formula  symmetry  system  experimental value  functional  remark  result
Ag2GaAlO4  #164  absolute temperature 600 K  -  r²SCAN  -  phonon frequency below which 50% of the heat is carried 112 cm⁻¹; phonon frequency below which 90% of the heat is carried 345 cm⁻¹
MgS2O6F2  #147  -  -  r²SCAN+rVV10  -  Mg c-axis RMS displacement at 298 K 0.141 angstrom; rms thermal displacement of Mg atoms normal to the c axis at 298 K 0.102 angstrom; S c-axis RMS displacement at 298 K 0.124 angstrom; rms thermal displacement of S atoms normal to the c axis at 298 K 0.105 angstrom; O c-axis RMS displacement at 298 K 0.161 angstrom; rms thermal displacement of O atoms normal to the c axis at 298 K 0.123 angstrom
Sc4In3AlN8  #25  neutral In vacancy (site 2 of 2), calculated in a cell of 32 atoms  -  r²SCAN  -  average displacement of first-nearest-neighbor atoms away from the defect site 0.143 angstrom; greatest distance moved by any host atom 0.167 angstrom
MgSc2VO6  #1  -  -  r²SCAN+U  -  magnitude of e²qQ/h at the V site 7.91 MHz; V NQR frequency ν_NQR (highest line) 1.69 MHz
La9Mg5Ni4  #123  -  -  r²SCAN  -  unscreened plasma frequency 2.09 eV; v_F,rms 2.40 ×10⁵ m/s; ρ_0λ product 29.1 ×10⁻¹⁶ Ω m²; ħω_p,min 1.76 eV; maximum plasma frequency 2.62 eV; ρ × λ (best axis) 19.5 ×10⁻¹⁶ Ω m²
La3PdGa5O14  #150  -  -  r²SCAN shifted to the HSE06 gap  -  refractive index for 589 nm light polarised normal to the c axis 2.02; refractive index for 589 nm light polarised parallel to the c-axis 2.08
β-Ga2O3  -  Ti at the Ga position, 4i site at (0.34, 0, 0.19)  -  HSE06  further charges may be stable  emission linewidth at room temperature for hole capture by the 0 charge state 0.68 eV
BaLaPt2Bi2  #164  -  -  SevenNet-0 (machine-learned potential)  -  heat of formation -0.90 eV/atom
MnVF6  R-3  -  -  PET-OMat-S (machine-learned potential)  -  C44 11.46 GPa; VRH Poisson's ratio 0.102; polycrystalline P-wave velocity 3.029 km/s; polycrystalline shear wave velocity 2.016 km/s; Θ_D (elastic) 266.9 K
manganese sulfide (100)/CaGeN2(100) heterostructure  -  -  -  r²SCAN+rVV10 with HSE06 band edges  -  valence band offset ΔE_v (positive if lower in CaGeN2) 0.637 eV; conduction band offset ΔE_c (positive if lower in CaGeN2) -0.552 eV
RbHgV2Br8  #12  -  -  r²SCAN+U+rVV10  -  nearest-neighbour V–Br distance 2.36 angstrom; nearest-neighbour Hg–Br distance 3.15 angstrom; nearest-neighbour Rb–Br distance 3.42 angstrom
SrCuO2  #123  in the unit cell of SrAgO2  -  LDA  -  density of electronic states g(E) within roughly 0.2 eV on either side of the Fermi level 0.320 states/eV per atom; ⟨v_F⟩ 4.289 10⁵ m/s
CuTiSnS4  #74  -  -  r²SCAN  -  density of electronic states at ε_F 0.28 per eV per atom
YBiO4  #13  -  -  r²SCAN  -  EFG V_zz (Y) -2.93 ×10²¹ V/m²; EFG asymmetry parameter η at the Y site 0.85; EFG V_zz (Bi) -21.2 ×10²¹ V/m²; EFG asymmetry parameter η at the Bi site 0.03; magnitude of e²qQ/h at the Bi site 216 MHz; Bi NQR frequency ν_NQR (highest line) 36.0 MHz
C26H24N2O4  #2  -  -  r²SCAN+rVV10  -  C 2p orbital occupancy per atom 2.8; occupied C 2p band centre relative to the VBM -4.33 eV; H 1s orbital occupancy per atom 0.7; occupied H 1s band centre relative to the VBM -5.34 eV; O 2p orbital occupancy per atom 4.7; occupied O 2p band centre relative to the VBM -3.07 eV
Ba2Ir3O8  #12  -  -  r²SCAN  -  stiffness matrix element C46 0.6 GPa
Nb12Rh3Ir  #47  -  -  r²SCAN  -  stiffness matrix element C11 417 GPa; stiffness matrix element C12 120 GPa; stiffness matrix element C13 120 GPa; stiffness matrix element C22 417 GPa; stiffness matrix element C23 119 GPa; stiffness matrix element C33 415 GPa
ABW-type LiZnPO4·H2O  -  -  -  r²SCAN  -  maximum Pockels coefficient r_max 0.74 pm/V; maximum electro-optic figure of merit n³r 2.84 pm/V; maximum electro-optic figure of merit n³r/ε (ε along the field) 0.56 pm/V
Bi3As  #25  -  -  r²SCAN+rVV10  -  real part ε_1 of the complex permittivity for 633 nm light -7.5; imaginary relative permittivity (2nk) at 633 nm 42
SnPb3STe3  #156  -  -  mBEEF  -  heat of formation -0.28 eV/atom
CsHgVBr6  #5  -  -  r²SCAN+U+rVV10 shifted to the HSE06 gap  -  calculated absorption edge offset above E_g 0.19 eV; lowest photon energy with direct absorption coefficient α_dir ≥ 10 μm⁻¹ 4.39 eV; direct contribution to the absorption coefficient at 589 nm 0.00 per μm; limiting efficiency of a 0.5-micrometre-thick solar cell based on the direct absorption spectrum 8.0 %
FePt2Ag  #166  -  -  r²SCAN + spin-orbit coupling  -  Fe orbital moment for magnetization along the c axis 0.082 μB
AlSb  #136  absolute temperature 300 K  AlSb (F-43m): thermal conductivity = 0.56 W/(cm K); AlSb (zincblende, F-43m): thermal conductivity = 57 W/(m K) (298 K)  r²SCAN+rVV10  -  κ_lat (a axis) 15 W m⁻¹ K⁻¹; κ_ph ∥ b 15 W m⁻¹ K⁻¹; lattice thermal conductivity along [001] 22 W m⁻¹ K⁻¹
LiBaRh2As2  #164  -  -  r²SCAN  -  real part ε_1 of the complex permittivity for 633 nm light -0.47; imaginary relative permittivity (2nk) at 633 nm 15